Computed values

r2SCAN gives NaTl (sodium thallide) (Fd-3m) a D(EF) with spin-orbit interaction of 0.18 per eV per atom. r2SCAN+rVV10 predicts that C10H11BrO2 (P21) has a density-of-states mass of conduction electrons of 5.7 m0, an effective density of states in the conduction band at 300 K of 3.4e+20 cm⁻³, a spacing of the two lowest CBs of 0.00 eV, a hole effective mass of 2.3 m0, a hole density-of-states effective mass of 2.7 m0 and an effective density of states in the valence band at 300 K of 1.1e+20 cm⁻³.